* AlIn5P6 (Immm): DFT (PBE) unit cell volume 503.0 Å³, number of atoms in the cell 24
* YVO3 (P63/mmc): DFT (PBEsol) unit cell volume 122.3 Å³, number of atoms in the cell 10
* Sr3Hf2SnO9 (P4/mmm): DFT (PBEsol) unit cell volume 205.9 Å³, number of atoms in the cell 15
* BaCaHf2O6 (Fm-3m): PBEsol+U conventional cell volume 558.5 Å³, number of formula units Z 4
* ZnMgCdO3 (Cm): DFT (PBE) cell volume V 329.3 Å³, number of formula units Z 4
* NeArAs4O6 (P6/mmm): vdW-DF3-opt2 unit cell volume 235.4 Å³, number of formula units Z 1
* ZnNa2Si2O6 (Fdd2): HSE06 hybrid DFT conventional cell volume (88 atoms) 1145 Å³
* WSTe (P-3m1): rev-vdW-DF2 cell volume (6 atoms) 129.8 Å³, volume per atom 21.63 Å³
* Al5Co6Ge (Cmmm): r2SCAN meta-GGA (remark: doubtful) volume of the unit cell 273.3 Å³, number of formula units Z 2
* Rh2VMg (P4/mmm): TM volume of the conventional unit cell (Z = 1) 56.69 Å³
* CsGaPH (P3m1): PET-MAD-S 1.6 (machine-learned potential) unit cell volume 91.40 Å³, number of formula units Z 1, volume per atom 22.85 Å³
* ZnMgGe2As4 (I-4): r2SCAN+SOC unit-cell volume 377.8 Å³, number of formula units Z 2